Computed values

* ScAu5 (P4/mmm, #123), in the YAu5 lattice: DFT (PBEsol) electronic DOS in a window of about ±0.2 eV centered on the Fermi energy 0.388 states/eV per atom, orientationally averaged unscreened plasma frequency 5.242 eV, bare in-plane plasma frequency ωp,ab 5.458 eV, bare c-axis plasma frequency ωp,c 4.780 eV, orientationally averaged ρλ figure of merit 13.07 10⁻¹⁶ Ω m², basal-plane resistivity scaling figure of merit (ρ0λ) 12.74 10⁻¹⁶ Ω m²
* D019 MoCo3 (P63/mmc, #194), uniaxial strain ε = -3% along [1-100]: PBEsol+SOC electronic DOS in a window of about ±0.2 eV centered on the Fermi energy 0.862 states/eV per atom, largest single-site spin moment (m_max) 0.305 μB, maximum absolute m_orb over all atomic sites 0.010 μB
* Sc3NiCu2 (Cmmm, #65): DFT-LDA electronic DOS in a window of about ±0.2 eV centered on the Fermi energy 0.717 states/eV per atom
* AuGaSeTe (R3m, #160): rVV10 electronic DOS in a window of about ±0.2 eV centered on the Fermi energy 0.644 states/eV per atom
* Ta5V (P4/mmm, #123), uniaxial strain ε = +3% along [110]: rev-vdW-DF2 electronic DOS in a window of about ±0.2 eV centered on the Fermi energy 1.457 states/eV per atom, E(ε) − E(0) 8.011 meV/atom, uniaxial stress σ (positive in tension) 4.688 GPa
* BaSnCuSe3, (001)-oriented slab, thickness ≈ 9 Å, indices referred to the ordered cell: N12-SX electronic DOS in a window of about ±0.2 eV centered on the Fermi energy 0.346 states/eV per atom
* W2VS3Se3 (Cm, #8), -3% biaxial strain parallel to (100): DFT-LDA electronic DOS in a window of about ±0.2 eV centered on the Fermi energy 0.397 states/eV per atom
* La6AlSb2 (P-62m): HSE06 hybrid DFT electronic DOS in a window of about ±0.2 eV centered on the Fermi energy 0.981 states/eV per atom
* Ta3Ru (P4/mmm, #123), +0.75% biaxial strain parallel to (001): DFT (PBEsol) electronic DOS in a window of about ±0.2 eV centered on the Fermi energy 0.446 states/eV per atom, mean Fermi speed 5.425 10⁵ m/s, E(ε) − E(0) 2.361 meV/atom, avg. in-plane stress (+ = tension) 2.966 GPa
* La2PtSe (R-3m, #166), (11-20) surface, 12.4-Å-thick slab: BEEF-vdW electronic DOS in a window of about ±0.2 eV centered on the Fermi energy 0.660 states/eV per atom
* AlSc4Zr (P4/mmm, #123): optB88-vdW electronic DOS in a window of about ±0.2 eV centered on the Fermi energy 1.207 states/eV per atom
* Pt3GeSi2 (Cm, #8), in the Pt3PdSi2 lattice: vdW-DF-cx electronic DOS in a window of about ±0.2 eV centered on the Fermi energy 0.369 states/eV per atom
* HfCu2Al (P63/mmc, #194): r2SCAN meta-GGA electronic DOS in a window of about ±0.2 eV centered on the Fermi energy 0.305 states/eV per atom
* Hf2CoCu3Al2 (P3m1), +0.8% uniaxial strain along [11-20]: r2SCAN+rVV10 electronic DOS in a window of about ±0.2 eV centered on the Fermi energy 0.483 states/eV per atom, E(ε) − E(0) 0.656 meV/atom, uniaxial stress σ (positive in tension) 1.741 GPa
* ScHfZr6 (P-6m2): DFT-LDA electronic DOS in a window of about ±0.2 eV centered on the Fermi energy 0.774 states/eV per atom
* SrCaAu2 (Fm-3m, #225): r2SCAN meta-GGA electronic DOS in a window of about ±0.2 eV centered on the Fermi energy 0.673 states/eV per atom, mean Fermi speed 6.716 10⁵ m/s, orientationally averaged unscreened plasma frequency 6.086 eV, orientationally averaged ρλ figure of merit 10.56 10⁻¹⁶ Ω m²
* In4AlAs3Sb2 (R3m, #160), +1.5% biaxial strain parallel to (0001): r2SCAN meta-GGA electronic DOS in a window of about ±0.2 eV centered on the Fermi energy 0.033 states/eV per atom, E(ε) − E(0) 4.471 meV/atom, avg. in-plane stress (+ = tension) 1.557 GPa
* LaNd2SnO (P4/mmm, #123): DFT-LDA electronic DOS in a window of about ±0.2 eV centered on the Fermi energy 4.460 states/eV per atom, degree of spin polarisation around EF 89.48 %, largest single-site spin moment (m_max) 3.398 μB
* WNb2Mo3 (P4/mmm, #123): WC electronic DOS in a window of about ±0.2 eV centered on the Fermi energy 0.533 states/eV per atom
* TiRhPtCu (Pmmm), at 3 GPa: HSE06 hybrid DFT electronic DOS in a window of about ±0.2 eV centered on the Fermi energy 0.144 states/eV per atom
* Ta2NiGe (P21/m, #11): HSE06 hybrid DFT electronic DOS in a window of about ±0.2 eV centered on the Fermi energy 0.541 states/eV per atom
* Sc3O (P6322, #182): DFT (PBEsol) electronic DOS in a window of about ±0.2 eV centered on the Fermi energy 1.414 states/eV per atom
* Pt4Ag3Sn (I4/mmm), +1.2% biaxial strain in the (110) plane: r2SCAN meta-GGA (remark: doubtful: the k-mesh, or the interpolation on it, may be too coarse) electronic DOS in a window of about ±0.2 eV centered on the Fermi energy 0.340 states/eV per atom
* HfZrLiCuSn4 (Pmm2): DFT (PBEsol) electronic DOS in a window of about ±0.2 eV centered on the Fermi energy 0.480 states/eV per atom
* BaAgN2 (P4/mmm, #123): DFT-LDA electronic DOS in a window of about ±0.2 eV centered on the Fermi energy 1.113 states/eV per atom, mean Fermi speed 2.912 10⁵ m/s
* W5Mo (P4/mmm, #123), in the Nb5Mo lattice: LDA (VWN) electronic DOS in a window of about ±0.2 eV centered on the Fermi energy 0.544 states/eV per atom
* CaLaIrZn (Amm2, #38): TM electronic DOS in a window of about ±0.2 eV centered on the Fermi energy 0.680 states/eV per atom, mean Fermi speed 3.511 10⁵ m/s
* Sr2Au (Pnnm, #58): r2SCAN+SOC electronic DOS in a window of about ±0.2 eV centered on the Fermi energy 0.599 states/eV per atom
* 6R-TaSe2, at 4.5 GPa: rVV10 electronic DOS in a window of about ±0.2 eV centered on the Fermi energy 0.610 states/eV per atom
* Ge5C3 (P-4m2): optB88-vdW electronic DOS in a window of about ±0.2 eV centered on the Fermi energy 0.230 states/eV per atom
* PtAuAg2 (P-6m2, #187): r2SCAN meta-GGA electronic DOS in a window of about ±0.2 eV centered on the Fermi energy 0.322 states/eV per atom, mean Fermi speed 10.09 10⁵ m/s, orientationally averaged unscreened plasma frequency 7.430 eV, bare in-plane plasma frequency ωp,ab 7.963 eV, orientationally averaged ρλ figure of merit 9.378 10⁻¹⁶ Ω m², basal-plane resistivity scaling figure of merit (ρ0λ) 7.936 10⁻¹⁶ Ω m²
* SrRhSn (P4/nmm, #129): rev-vdW-DF2 electronic DOS in a window of about ±0.2 eV centered on the Fermi energy 0.710 states/eV per atom